First-principles data

r2SCAN run on Y3Ga4Si2 (space group C2/m) finished: permittivity at 633 nm (ε1) = 4.8, permittivity at 633 nm (ε2) = 32
r2SCAN+D3(BJ) run on TiSnPtSe6 (space group P3m1, trigonal), +2% uniaxial deformation along [1-100] finished: lattice constant a = 3.757 Å, lattice constant c = 17.43 Å, density = 6.590 g/cm³, mean distance to the nearest neighbour = 2.592 Å, shortest distance from Ti to its first shell of neighbours = 2.585 Å, longest distance from Ti to its first shell of neighbours = 2.617 Å